Computed values

quartz (silica) [P3221], pair made of O-site C and O-site F; hybrid DFT (HSE06) (remark: C_O–F_O(0) has rearranged away from the named sites); pair binding energy for (C_O-F_O)× formed from C_O′ + F_O• (positive = bound): 4.23 eV
monoclinic hafnium oxide [P21/c], pair made of O-site S and interstitial N; hybrid DFT (HSE06) (remark: S_O–N_i(+8) may not be converged; S_O–N_i can rearrange into a lower defect; the host may rearrange around S_O(+6); S_O(+6) may not be converged; N_i can rearrange into a lower defect; a level of S_O–N_i may be missing); pair binding energy for (S_O-N_i)•••••••• formed from S_O•••••• + N_i•• (positive = bound): -1.82 eV
hexagonal lanthanum oxide [P-3m1], pair made of La-site Ge and La-site Hf; hybrid DFT (HSE06) (remark: the host may rearrange around Ge_La–Hf_La(-2)); pair binding energy for (Ge_La-Hf_La)′′ formed from Ge_La′′′ + Hf_La• (positive = bound): 0.80 eV
α-alumina [R-3c], pair made of Al-site C and an Al-site vacancy; hybrid DFT (HSE06) (remark: the host may rearrange around v_Al(+1); v_Al can rearrange into a lower defect); pair binding energy for (C_Al-V_Al)•• formed from C_Al• + V_Al• (positive = bound): 1.24 eV
CaF2 [Fm-3m], Y on Ca's site next to Y on Ca's site; hybrid DFT (HSE06) (remark: the host may rearrange around Y_Ca–Y_Ca(0); the host may rearrange around Y_Ca(-1)); pair binding energy for (Y_Ca-Y_Ca)× formed from Y_Ca′ + Y_Ca• (positive = bound): 0.95 eV
anatase titanium dioxide, pair made of Ti-site Mg and interstitial H; hybrid DFT (HSE06) (remark: the host may rearrange around Mg_Ti–H_i(+2); the host may rearrange around Mg_Ti(+2)); pair binding energy for Fermi level at the host's own trapped hole's level (positive = bound): 0.11 eV
α-tin monoxide [P4/nmm], pair made of Sn-site Na and an O-site vacancy; hybrid DFT (HSE06); pair binding energy for (Na_Sn-V_O)• formed from Na_Sn′ + V_O•• (positive = bound): 0.60 eV
cubic scandium oxide [Ia-3], pair made of Sc-site Al and Sc-site Mg; PBE0; pair binding energy for (Al_Sc-Mg_Sc)× formed from Al_Sc× + Mg_Sc× (positive = bound): 0.17 eV; pair binding energy for (Al_Sc-Mg_Sc)′ formed from Al_Sc× + Mg_Sc′ (positive = bound): -0.08 eV
zinc-blende GaAs [F-43m], Mg on Ga's site next to a vacancy of Ga; hybrid DFT (HSE06) (remark: Mg_Ga–v_Ga can rearrange into a lower defect; v_Ga can rearrange into a lower defect); pair binding energy for (Mg_Ga-V_Ga)′′ formed from Mg_Ga′ + V_Ga′ (positive = bound): 0.12 eV; pair binding energy for (Mg_Ga-V_Ga)′′′ formed from Mg_Ga′ + V_Ga′′ (positive = bound): -0.27 eV; pair binding energy for (Mg_Ga-V_Ga)′′′′ formed from Mg_Ga′ + V_Ga′′′ (positive = bound): -0.78 eV
germanium-I, pair made of interstitial H and interstitial H; hybrid DFT (HSE06); pair binding energy for Fermi level at the valence band maximum (positive = bound): 1.26 eV; pair binding energy for Fermi level in the middle of the gap (positive = bound): 2.01 eV; pair binding energy for Fermi level at the conduction band minimum (positive = bound): 1.55 eV; pair binding energy for neutral defects (positive = bound): 2.59 eV
2H-tungsten disulfide, pair made of S-site C and W-site Ta; hybrid DFT (HSE06); pair binding energy for (C_S-Ta_W)′ formed from C_S× + Ta_W′ (positive = bound): -0.21 eV; pair binding energy for (C_S-Ta_W)′′ formed from C_S′ + Ta_W′ (positive = bound): -0.81 eV
β-Ga2O3 [C2/m], Be on Ga's site next to Hf on Ga's site; hybrid DFT (HSE06); pair binding energy for Fermi level at the host's own trapped hole's level (positive = bound): -0.20 eV; pair binding energy for Fermi level in the middle of the gap (positive = bound): 0.58 eV; pair binding energy for Fermi level at the conduction band minimum (positive = bound): 0.58 eV; pair binding energy for neutral defects (positive = bound): 3.57 eV
wurtzite ZnO [P63mc], vacancy of O next to interstitial H; hybrid DFT (HSE06) (remark: the atom fills the vacancy); pair binding energy for (V_O-H_i)• formed from V_O× + H_i• (positive = bound): 0.85 eV
rhombohedral perovskite lanthanum aluminate, pair made of La-site Ca and O-site N; PBE0 (remark: the host may rearrange around Ca_La–N_O(+1); the host may rearrange around N_O(+2)); pair binding energy for (Ca_La-N_O)• formed from Ca_La′ + N_O•• (positive = bound): 0.85 eV
C [Fd-3m], B on C's site next to interstitial C; hybrid DFT (HSE06); pair binding energy for Fermi level at the valence band maximum (positive = bound): 2.84 eV; pair binding energy for Fermi level in the middle of the gap (positive = bound): 0.35 eV; pair binding energy for Fermi level at the conduction band minimum (positive = bound): -0.54 eV; pair binding energy for neutral defects (positive = bound): 2.74 eV
cubic boron nitride, pair made of B-site Be and a N-site vacancy; hybrid DFT (HSE06) (remark: v_N can rearrange into a lower defect); pair binding energy for Fermi level at the valence band maximum (positive = bound): 2.52 eV; pair binding energy for Fermi level in the middle of the gap (positive = bound): 1.43 eV; pair binding energy for neutral defects (positive = bound): 6.09 eV
monoclinic IGZO [P2/m], pair made of Zn-site Mg and Ga-site Si, ordered alloy structure; hybrid DFT (HSE06); pair binding energy for (Mg_Zn-Si_Ga)• formed from Mg_Zn× + Si_Ga• (positive = bound): 0.04 eV
zinc blende Si0.5Ge0.5, pair made of Ge-site B and a Ge-site vacancy, ordered alloy structure; DFT (r2SCAN) (remark: B_Ge–v_Ge(-2) can rearrange into a lower defect; v_Ge(-1) can rearrange into a lower defect); pair binding energy for (B_Ge-V_Ge)′′ formed from B_Ge′ + V_Ge′ (positive = bound): -0.10 eV
HfZrO4 [Pc], Sr on Hf's site next to Ti on Hf's site, an ordered alloy; PBE0; pair binding energy for (Sr_Hf-Ti_Hf)′′ formed from Sr_Hf′′ + Ti_Hf× (positive = bound): 0.34 eV; pair binding energy for (Sr_Hf-Ti_Hf)′′′ formed from Sr_Hf′′ + Ti_Hf′ (positive = bound): -0.19 eV; pair binding energy for (Sr_Hf-Ti_Hf)′′′′ formed from Sr_Hf′′ + Ti_Hf′′ (positive = bound): -0.44 eV
beta-Si3N4 [P63/m], P on Si's site next to P on Si's site; hybrid DFT (HSE06) (remark: P_Si–P_Si(-6) may not be converged; some electrons of P_Si–P_Si(-6) may be the host's own; some electrons of P_Si(-3) may be the host's own); pair binding energy for (P_Si-P_Si)′′′′′′ formed from P_Si′′′ + P_Si′′′ (positive = bound): -1.69 eV
monoclinic zirconia [P21/c], pair made of Zr-site Mg and Zr-site Sc; hybrid DFT (HSE06) (remark: the host may rearrange around Mg_Zr–Sc_Zr(0); the host may rearrange around Mg_Zr(+2); the host may rearrange around Sc_Zr(+1)); pair binding energy for Fermi level at the host's own trapped hole's level (positive = bound): 0.16 eV
hexagonal gallium nitride, pair made of Ga-site In and the Ga self-interstitial; hybrid DFT (HSE06) (remark: the host may rearrange around In_Ga–Ga_i(-1)); pair binding energy for (In_Ga-Ga_i)′ formed from In_Ga× + Ga_i• + 2 e⁻ (positive = bound): 0.20 eV
4H-silicon carbide, pair made of C-site Cl and a C-site vacancy; DFT (r2SCAN); pair binding energy for (Cl_C-V_C)••• formed from Cl_C••• + V_C× (positive = bound): 1.47 eV; pair binding energy for (Cl_C-V_C)•• formed from Cl_C•• + V_C× (positive = bound): 2.21 eV
molybdenite (molybdenum disulfide) [P63/mmc], pair made of S-site P and a Mo-site vacancy; DFT (r2SCAN) (remark: P_S–v_Mo can rearrange into a lower defect); pair binding energy for (P_S-V_Mo)′′ formed from P_S′ + V_Mo′ (positive = bound): 0.80 eV
bixbyite In2O3 [Ia-3], C on O's site next to F on O's site; PBE0; pair binding energy for (C_O-F_O)••• formed from C_O•• + F_O• (positive = bound): -0.26 eV
wurtzite AlN [P63mc], C on N's site next to Mg on Al's site; hybrid DFT (HSE06) (remark: C_N–Mg_Al(+5) can rearrange into a lower defect; C_N–Mg_Al(+5) may not be converged; C_N(+5) may not be converged); pair binding energy for Fermi level at the valence band maximum (positive = bound): 2.89 eV
hafnon (hafnium silicate), pair made of Si-site B and an O-site vacancy; PBE0; pair binding energy for (B_Si-V_O)•• formed from B_Si× + V_O•• (positive = bound): 1.99 eV; pair binding energy for (B_Si-V_O)• formed from B_Si′ + V_O•• (positive = bound): 3.02 eV; pair binding energy for (B_Si-V_O)× formed from B_Si′ + V_O• (positive = bound): 1.76 eV; pair binding energy for (B_Si-V_O)′ formed from B_Si′ + V_O× (positive = bound): -0.81 eV
cassiterite (tin dioxide), pair made of interstitial H and interstitial H; hybrid DFT (HSE06); pair binding energy for Fermi level at the valence band maximum (positive = bound): -0.31 eV; pair binding energy for Fermi level in the middle of the gap (positive = bound): -0.31 eV; pair binding energy for Fermi level at the conduction band minimum (positive = bound): -0.31 eV; pair binding energy for neutral defects (positive = bound): -0.31 eV
diamond cubic Si [Fd-3m], Ge on Si's site next to interstitial N; hybrid DFT (HSE06); pair binding energy for Fermi level at the valence band maximum (positive = bound): 0.10 eV; pair binding energy for Fermi level in the middle of the gap (positive = bound): 0.09 eV; pair binding energy for Fermi level at the conduction band minimum (positive = bound): 0.02 eV; pair binding energy for neutral defects (positive = bound): 0.09 eV